Computed values

formula, symmetry, theory, result
B3 AlP, -, vdW-DF-C09, volume of the unit cell (Z = 4) 167.2 Å³
C3 Ge4 Si5, No. 6, DFT (r2SCAN), unit cell volume (12 atoms) 192.7 Å³
Al1 Li1 S2, No. 122, DFT-PBEsol, conventional cell volume 313.0 Å³; number of formula units Z 4
Ga2 S1 Se1, No. 187, PET-OMat-S+D3(BJ) (machine-learned potential), cell volume 183.9 Å³; number of formula units Z 2
CsNaH2, P63/mmc, r²SCAN+rVV10, cell volume 170.4 Å³; number of atoms in the cell 8; volume per atom 21.30 Å³
S3 Sn1 Tl1 Y1, No. 156, DFT (r2SCAN), unit cell volume 157.5 Å³; number of atoms in the cell 6
Tl3CdSbO5, P-1, r²SCAN+rVV10, unit cell volume 355.4 Å³; number of atoms in the cell 20
Pb4 S1 Se1 Te2, No. 47, SevenNet-0 (machine-learned potential), cell volume V 257.6 Å³; number of formula units Z 1
Ba1 O12 S4 Sc2, No. 2, r²SCANh, unit-cell volume 282.1 Å³; number of formula units Z 1
Co3 Ge2 Se2, No. 166, WC, cell volume V (hexagonal axes) 308.3 Å³; number of atoms in the cell 21
S4 Ta1 Tl3, No. 217, DFT-PBEsol, cell volume V (16 atoms) 438.8 Å³
Al1 Cu1 Mg4, No. 97, DFT-PBEsol, cell volume V (12 atoms) 230.6 Å³
H2 Hf2 Pb1, No. 164, rev-vdW-DF2, cell volume V 74.50 Å³; number of formula units Z 1; volume per atom 14.90 Å³
Sc6Au5Ga, Cmmm, DFT-PBEsol, conventional cell volume 452.4 Å³; number of formula units Z 2; volume per atom 18.85 Å³
Ba2 Hf7 O16, No. 148, DFT-PBEsol, "unit cell volume (hexagonal axes, Z = 3) 959.7 Å³; volume per atom 12.80 Å³"
Eu1 O12 Sr3 Ti4, No. 123, PBE+U, volume of the conventional unit cell 245.2 Å³; number of formula units Z 1